Simulation summary

Task: estimate the HSEsol result for monoclinic strontium sulfate (SrSO4) [P21/c, monoclinic].
Answer: magnetic moment per formula unit 0.00 μB